Computed values

Within HSE06, melilite-type La2Be2GeO7 is found to have a unit-cell volume of 291.1 Å³ and a number of formula units Z of 2. Within r2SCAN, tetragonal YScV2O8 in I-4m2 is found to have a conventional cell volume (Z = 2) of 300.5 Å³. Within PBE, K8SbP5 in Amm2 is found to have a cell volume of 911.5 Å³ and a number of formula units Z of 2. Within HSE06, triclinic Rb5K3Th2Se8 in P1 is found to have a conventional cell volume of 713.8 Å³, a number of formula units Z of 1 and a volume per atom of 39.66 Å³.